With DFT (r2SCAN), we obtain for Bi2ZnPdO6 (R3) (remark: signs depend on the cell's orientation) an electro-optic coefficient r<sub>13</sub> of 5.82 pm/V, an electro-optic coefficient r<sub>33</sub> of 5.33 pm/V, an electro-optic coefficient r<sub>51</sub> of 4.70 pm/V, an electro-optic coefficient r<sub>11</sub> of -3.85 pm/V, an electro-optic coefficient r<sub>41</sub> of -2.58 pm/V and an electro-optic coefficient r<sub>22</sub> of -0.70 pm/V.

Calculations on triclinic SrIn(BF<sub>4</sub>)F<sub>2</sub> (P1) with r2SCAN and r2SCAN+rVV10 (remark: signs depend on the cell's orientation) yield an electro-optic coefficient r<sub>51</sub> of 0.86 pm/V, an electro-optic coefficient r<sub>22</sub> of -0.65 pm/V, an electro-optic coefficient r<sub>41</sub> of -0.63 pm/V, an electro-optic coefficient r<sub>32</sub> of -0.53 pm/V, an electro-optic coefficient r<sub>62</sub> of 0.44 pm/V and an electro-optic coefficient r<sub>33</sub> of -0.42 pm/V.

With r2SCAN and r2SCAN+rVV10, we obtain for rhombohedral Cs<sub>4</sub>SrSn<sub>3</sub>Se<sub>9</sub> (R3) (remark: signs depend on the cell's orientation) an electro-optic coefficient r<sub>33</sub> of 7.38 pm/V, an electro-optic coefficient r<sub>22</sub> of -3.85 pm/V, an electro-optic coefficient r<sub>51</sub> of -2.79 pm/V, an electro-optic coefficient r<sub>13</sub> of -1.93 pm/V, an electro-optic coefficient r<sub>11</sub> of 0.65 pm/V and an electro-optic coefficient r<sub>41</sub> of -0.57 pm/V.

Calculations on orthorhombic Ca<sub>3</sub>GeSe<sub>4</sub> (Pmm2) with r2SCAN and r2SCAN+rVV10 (remark: signs depend on the cell's orientation) yield an electro-optic coefficient r<sub>51</sub> of 105 pm/V, an electro-optic coefficient r<sub>33</sub> of 12.3 pm/V, an electro-optic coefficient r<sub>13</sub> of 11.2 pm/V, an electro-optic coefficient r<sub>42</sub> of 3.51 pm/V and an electro-optic coefficient r<sub>23</sub> of 0.87 pm/V.

With r2SCAN and r2SCAN+rVV10, we obtain for wurtz-stannite AgCd<sub>2</sub>GaSe<sub>4</sub> (remark: signs depend on the cell's orientation) an electro-optic coefficient r<sub>33</sub> of 4.03 pm/V, an electro-optic coefficient r<sub>23</sub> of -1.97 pm/V, an electro-optic coefficient r<sub>13</sub> of -1.89 pm/V, an electro-optic coefficient r<sub>51</sub> of -1.84 pm/V and an electro-optic coefficient r<sub>42</sub> of -1.75 pm/V.

Calculations on tetragonal MgBeSi<sub>2</sub>As<sub>4</sub> (I-4) with DFT (r2SCAN) (remark: signs depend on the cell's orientation) yield an electro-optic coefficient r<sub>63</sub> of 1.73 pm/V, an electro-optic coefficient r<sub>41</sub> of 1.50 pm/V, an electro-optic coefficient r<sub>13</sub> of -0.43 pm/V and an electro-optic coefficient r<sub>51</sub> of -0.37 pm/V.

With DFT (r2SCAN), we obtain for monoclinic Cu<sub>2</sub>Ga<sub>2</sub>TeS<sub>3</sub> (C2) (remark: signs depend on the cell's orientation) an electro-optic coefficient r<sub>43</sub> of 2.87 pm/V, an electro-optic coefficient r<sub>32</sub> of 2.50 pm/V, an electro-optic coefficient r<sub>63</sub> of 2.05 pm/V, an electro-optic coefficient r<sub>52</sub> of 1.95 pm/V, an electro-optic coefficient r<sub>41</sub> of 1.91 pm/V and an electro-optic coefficient r<sub>22</sub> of 1.85 pm/V.

Calculations on orthorhombic NaAlP<sub>2</sub>S<sub>6</sub> (Fdd2) with DFT (r2SCAN) (remark: signs depend on the cell's orientation) yield an electro-optic coefficient r<sub>13</sub> of 0.96 pm/V, an electro-optic coefficient r<sub>33</sub> of -0.90 pm/V, an electro-optic coefficient r<sub>23</sub> of 0.66 pm/V, an electro-optic coefficient r<sub>51</sub> of 0.62 pm/V and an electro-optic coefficient r<sub>42</sub> of -0.05 pm/V.

With DFT (r2SCAN), we obtain for MgGa2S4 (I-4) (remark: signs depend on the cell's orientation) an electro-optic coefficient r<sub>41</sub> of 2.12 pm/V, an electro-optic coefficient r<sub>63</sub> of 1.97 pm/V, an electro-optic coefficient r<sub>13</sub> of 0.32 pm/V and an electro-optic coefficient r<sub>51</sub> of 0.11 pm/V.

With DFT (r2SCAN), we obtain for AgSiP (R3m) (remark: signs depend on the cell's orientation) an electro-optic coefficient r<sub>33</sub> of 0.72 pm/V, an electro-optic coefficient r<sub>13</sub> of 0.34 pm/V, an electro-optic coefficient r<sub>22</sub> of -0.30 pm/V and an electro-optic coefficient r<sub>51</sub> of -0.02 pm/V.

Calculations on rhombohedral BeS (R3m) with DFT (r2SCAN) (remark: signs depend on the cell's orientation) yield an electro-optic coefficient r<sub>22</sub> of 0.17 pm/V and an electro-optic coefficient r<sub>51</sub> of -0.15 pm/V.

With DFT (r2SCAN), we obtain for monoclinic Zn<sub>2</sub>Ge<sub>2</sub>As<sub>3</sub>P (C2) (remark: signs depend on the cell's orientation) an electro-optic coefficient r<sub>61</sub> of 2.85 pm/V, an electro-optic coefficient r<sub>12</sub> of 2.77 pm/V, an electro-optic coefficient r<sub>43</sub> of -2.57 pm/V, an electro-optic coefficient r<sub>32</sub> of -2.53 pm/V, an electro-optic coefficient r<sub>41</sub> of -2.38 pm/V and an electro-optic coefficient r<sub>63</sub> of -2.25 pm/V.

With DFT (r2SCAN), we obtain for tetragonal CdZnGe<sub>2</sub>P<sub>4</sub> (I-4) (remark: signs depend on the cell's orientation) an electro-optic coefficient r<sub>63</sub> of -3.44 pm/V, an electro-optic coefficient r<sub>41</sub> of -3.39 pm/V, an electro-optic coefficient r<sub>13</sub> of -0.10 pm/V and an electro-optic coefficient r<sub>51</sub> of -0.10 pm/V.

Calculations on orthorhombic ScAlTe<sub>3</sub> (Ama2) with r2SCAN and r2SCAN+rVV10 (remark: signs depend on the cell's orientation) yield an electro-optic coefficient r<sub>33</sub> of 2.58 pm/V, an electro-optic coefficient r<sub>23</sub> of -1.13 pm/V, an electro-optic coefficient r<sub>51</sub> of -0.87 pm/V, an electro-optic coefficient r<sub>42</sub> of -0.25 pm/V and an electro-optic coefficient r<sub>13</sub> of -0.04 pm/V.

Calculations on monoclinic TlBSe<sub>3</sub> (Cc) with DFT (r2SCAN) (remark: signs depend on the cell's orientation) yield an electro-optic coefficient r<sub>42</sub> of -0.93 pm/V, an electro-optic coefficient r<sub>23</sub> of 0.74 pm/V, an electro-optic coefficient r<sub>53</sub> of -0.23 pm/V and an electro-optic coefficient r<sub>21</sub> of -0.22 pm/V.

Calculations on tetragonal Cu<sub>2</sub>MgTiSe<sub>4</sub> (I-42m) with DFT (r2SCAN) (remark: signs depend on the cell's orientation) yield an electro-optic coefficient r<sub>63</sub> of 5.09 pm/V and an electro-optic coefficient r<sub>41</sub> of 4.67 pm/V.

With DFT (r2SCAN), we obtain for triclinic La<sub>4</sub>As<sub>2</sub>O<sub>4</sub>S<sub>5</sub> (P1) (remark: signs depend on the cell's orientation) an electro-optic coefficient r<sub>33</sub> of -1.33 pm/V, an electro-optic coefficient r<sub>21</sub> of 1.09 pm/V, an electro-optic coefficient r<sub>43</sub> of 1.05 pm/V, an electro-optic coefficient r<sub>32</sub> of 0.71 pm/V, an electro-optic coefficient r<sub>12</sub> of -0.58 pm/V and an electro-optic coefficient r<sub>61</sub> of 0.40 pm/V.

With DFT (r2SCAN), we obtain for monoclinic KLiN<sub>2</sub>H<sub>4</sub>S<sub>2</sub>O<sub>6</sub> (P2<sub>1</sub>) (remark: signs depend on the cell's orientation) an electro-optic coefficient r<sub>41</sub> of 0.17 pm/V and an electro-optic coefficient r<sub>32</sub> of 0.10 pm/V.

With DFT (r2SCAN), we obtain for orthorhombic Al<sub>2</sub>GeO<sub>4</sub> (Ama2) (remark: signs depend on the cell's orientation) an electro-optic coefficient r<sub>13</sub> of 2.40 pm/V, an electro-optic coefficient r<sub>51</sub> of 2.30 pm/V, an electro-optic coefficient r<sub>23</sub> of 1.79 pm/V, an electro-optic coefficient r<sub>33</sub> of 1.34 pm/V and an electro-optic coefficient r<sub>42</sub> of 0.97 pm/V.

Calculations on chalcopyrite ZnGeN<sub>2</sub> with DFT (r2SCAN) (remark: signs depend on the cell's orientation) yield an electro-optic coefficient r<sub>63</sub> of -0.37 pm/V and an electro-optic coefficient r<sub>41</sub> of -0.36 pm/V.

Calculations on tetragonal GaHfSbO<sub>6</sub> (P4<sub>2</sub>nm) with DFT (r2SCAN) (remark: signs depend on the cell's orientation) yield an electro-optic coefficient r<sub>33</sub> of -0.72 pm/V, an electro-optic coefficient r<sub>51</sub> of -0.06 pm/V and an electro-optic coefficient r<sub>13</sub> of -0.05 pm/V.

With DFT (r2SCAN), we obtain for tetragonal Zn<sub>2</sub>SiS<sub>4</sub> (I-42m) (remark: signs depend on the cell's orientation) an electro-optic coefficient r<sub>41</sub> of -2.56 pm/V and an electro-optic coefficient r<sub>63</sub> of -2.31 pm/V.

With r2SCAN and r2SCAN+rVV10, we obtain for SiTe (Cmc21) (remark: signs depend on the cell's orientation) an electro-optic coefficient r<sub>33</sub> of 28.6 pm/V, an electro-optic coefficient r<sub>23</sub> of 8.98 pm/V, an electro-optic coefficient r<sub>42</sub> of 4.56 pm/V, an electro-optic coefficient r<sub>51</sub> of 1.25 pm/V and an electro-optic coefficient r<sub>13</sub> of 0.38 pm/V.

Calculations on rhombohedral Zn<sub>3</sub>Al<sub>2</sub>S<sub>6</sub> (R3) with DFT (r2SCAN) (remark: signs depend on the cell's orientation) yield an electro-optic coefficient r<sub>33</sub> of -1.00 pm/V, an electro-optic coefficient r<sub>51</sub> of 0.84 pm/V, an electro-optic coefficient r<sub>13</sub> of 0.68 pm/V, an electro-optic coefficient r<sub>11</sub> of 0.54 pm/V, an electro-optic coefficient r<sub>41</sub> of 0.11 pm/V and an electro-optic coefficient r<sub>22</sub> of -0.03 pm/V.